Calculated properties

Q: What does HSE06 hybrid DFT give for a H interstitial in amorphous Si3N4 (mean value for the sites sampled) (remark: this method failed its lab check in oxides; a learned potential made the glass; the carrier often lies away from the defect)?
A: The (0/+1) CTL above the VBM is 2.73 eV, the (0/+1) CTL below the CBM is 1.48 eV, the (-1/0) CTL above the VBM is 1.97 eV and the (-1/0) CTL below the CBM is 2.24 eV.

Task: estimate the r2SCAN with HSE06 band edges result for a H interstitial in CaF2 [Pnma, no. 62].
Answer: (-1/+1) CTL above the VBM 6.36 eV and (-1/+1) CTL below the CBM 3.66 eV